Calculated properties

| crystal | space group | case | method | remark | result |
|---|---|---|---|---|---|
| monoclinic HfO$_2$ | - | N$_\text{O}$-Sr$_\text{Hf}$ complex | HSE06 | - | defect magnetic moment μ in the q = +3 state 0 Bohr magnetons; defect magnetic moment μ in the q = +2 state 1 Bohr magnetons; defect magnetic moment μ in the q = -1 state 0 Bohr magnetons; defect magnetic moment μ in the q = -3 state 0 Bohr magnetons |
| 4H-SiC | - | C$_\text{Si}$-C$_\text{i}$ complex | HSE06 | - | defect magnetic moment μ in the q = +2 state 0 Bohr magnetons; defect magnetic moment μ in the q = +1 state 1 Bohr magnetons; defect magnetic moment μ in the q = -1 state 1 Bohr magnetons |
| alpha-Al$_2$O$_3$ | R$\bar{3}$c, no. 167 | C$_\text{O}$-Cu$_\text{i}$ complex | HSE06 | C_O–Cu_i(+5) can rearrange into a lower defect; C_O–Cu_i(+5) may not be converged; the host may rearrange around C_O–Cu_i(+5); a level of C_O–Cu_i may be missing | defect magnetic moment μ in the q = +5 state 0 Bohr magnetons |
| monoclinic ZrO$_2$ | - | Va$_\text{Zr}$ defect | HSE06 | v_Zr can rearrange into a lower defect | defect magnetic moment μ in the q = -4 state 0 Bohr magnetons |